ordered CaSe0.75S0.25 in P4/mmm, evaluated at temperature T = 600 K by r2SCAN+rVV10 => κ_lat 6.1 W/mK, lattice thermal conductivity without isotope scattering 6.3 W/mK, κ_lat (grain size 100 nm) 4.1 W/mK, thermal diffusivity of the lattice 3.8 mm²/s, volumetric heat capacity at constant volume 1.63 MJ/(m³ K), heat-capacity-weighted mean anharmonic linewidth relative to frequency (%) 2.3
Ca5Sn3 in I4/mcm, 119Sn Mössbauer spectrum by DFT-r2SCAN => mean IS (vs. CaSnO3 or SnO2) 1.91 mm/s
ussingite (Na2AlSi3O8(OH)), evaluated at temperature T = 300 K by DFT-r2SCAN => median mean free path of heat carriers 11 nm, median heat-carrier speed 3.0 km s⁻¹, median phonon scattering time for heat-carrying modes 3.6 ps
zinc-blende GaAs in F-43m, Be on Ga's site next to O on As's site by DFT-r2SCAN => binding energy Eb (Be_Ga^{1-} + O_As^{1+} -> (Be_Ga–O_As)^{0}, > 0 is attractive) 0.63 eV
NbNi2Si2 in I4/mmm by DFT-r2SCAN => heat of formation -0.60 eV atom⁻¹
Ge1 Na1 Se3 V1 in P2_1/m by r2SCAN+rVV10 => magnitude of e²qQ/h at the Ge site 40.6 MHz, Ge NQR frequency ν_NQR (highest line) 6.77 MHz, principal EFG component Vzz at the V site 3.01 ×10²¹ V/m², electric field gradient asymmetry η at the vanadium nucleus 0.35, magnitude of e²qQ/h at the V site 3.78 MHz, V NQR frequency ν_NQR (highest line) 0.800 MHz
SnCd4Se4Te in R3m by DFT-r2SCAN (remark: doubtful: it includes the strain energy of another functional's geometry) => heat of formation -0.56 eV atom⁻¹
Ga5 In1 Sn1 in P4/mmm, 119Sn Mössbauer spectrum by DFT-r2SCAN => isomer shift at Sn nuclei (CaSnO3 or SnO2 standard) 2.60 mm/s, tin quadrupole splitting Δ -0.02 mm/s
C7H8Se in P21 by HSE06+D3(BJ) => calculated Eg (direct) 4.204 eV, harmonic average of the effective mass of holes over crystal directions 3.165 m₀
Al2 Cd1 Se1 Te3 in P1 by HISS+SOC => calculated Eg (direct) 2.668 eV, harmonic average of the effective mass of holes over crystal directions 0.365 m₀
C7H4AgNO5 in P21/c by r2SCAN+rVV10 => E above hull 382 meV per atom, cohesive energy 5.10 eV atom⁻¹, crystallographic density Dx 2.66 g/cm^3
Ce3 Li1 S6 in Cmc2_1 by DFT-HSE06 => calculated minimum direct band gap 0.53 eV
Ag2PbGeCl6 in R3 by WC => heat of formation -0.93 eV atom⁻¹
Au1 Pt2 Zn1 in I-4m2 by MACE-MPA-0 (machine-learned potential) (remark: without LO-TO splitting) => highest phonon wavenumber at q = 0 (without LO–TO splitting) 155 cm-1
Ce1 Hf3 O8 in P-1 by DFT-HSE06 => ion-clamped dielectric constant 4.58, index of refraction (n) 2.14, birefringence 0.060, reflectance R (hν < Eg) 0.132, high-frequency polarizability α∞ 19.0 Å³ per formula unit
Al1 O3 Sb1 in R-3, evaluated at temperature T = 600 K by r2SCAN+rVV10 => κ_lat 12 W/mK, lattice thermal conductivity without isotope scattering 12 W/mK, κ_lat (grain size 100 nm) 6.2 W/mK, thermal diffusivity of the lattice 4.6 mm²/s, volumetric heat capacity at constant volume 2.70 MJ/(m³ K), heat-capacity-weighted mean anharmonic linewidth relative to frequency (%) 2.5
O7 P2 Yb2 in C2/m by DFT-r2SCAN => electron DOS effective mass 0.70 m₀, CB effective density of states at 300 K 1.5e+19 per cm³, energy distance from the lowest conduction band to the next 1.83 eV, ΔE(VB1–VB2) 0.00 eV
Ag3 Cu2 In4 in C2/m by DFT-r2SCAN => In 5p electron count per atom (filled states) 2.3, normalized first moment of the occupied In 5p projected density of states about EF -3.28 eV
Ir3Pt in I4/mmm by DFT-HSE06 => calculated electronic band gap 0.00 eV
As1 Cu1 Ge1 S1 in R3m, evaluated at temperature T = 600 K by DFT-r2SCAN => κ_lat 6.3 W/mK, lattice thermal conductivity without isotope scattering 6.3 W/mK, κ_lat (grain size 100 nm) 3.6 W/mK, thermal diffusivity of the lattice 3.1 mm²/s, volumetric heat capacity at constant volume 2.02 MJ/(m³ K), heat-capacity-weighted mean anharmonic linewidth relative to frequency (%) 3.5
cubic C(110) on ZnRh2O4(110) by r2SCAN+rVV10 => shortest distance across the interface 1.37 Å
Ba1 Ca1 Si1(100) slab in Pnma, Ba-terminated, with Ca beneath, from the bulk band edges by DFT-r2SCAN => E_vac − E_CBM 1.52 eV
Nb2CuAl3 in R-3m, Pb substituting for Al, 1 in 12 by DFT-PBEsol => calculated highest occupied to lowest unoccupied eigenvalue gap 0.000 eV
Ca1 Se5 Sn4 in Immm, vacancy-mediated Ca self-diffusion, ion charge: 2, path: the easiest by r2SCAN+rVV10 on a learned potential's paths => diffusion energy barrier 1.20 eV